First-principles data

Crystal & Space group & Functional & Remark & Highest-frequency Γ mode without LO–TO splitting [1/cm] \\
\hline
InAl3P3Sb & Pmm2, orthorhombic & PET-MAD-S 1.6 (machine-learned potential) & without LO-TO splitting & 424 \\
Mo3Pt3Co2 intermetallic & Pmm2, orthorhombic & MACE-MPA-0 (machine-learned potential) & without LO-TO splitting & 192 \\
Y2GeTaN5 & Cmc21, orthorhombic & r2SCAN meta-GGA & has imaginary modes; without LO-TO splitting & 825 \\
SrCdCu2As2 (strontium cadmium copper arsenide) & P-3m1, trigonal & PET-OMat-S (machine-learned potential) & without LO-TO splitting & 186 \\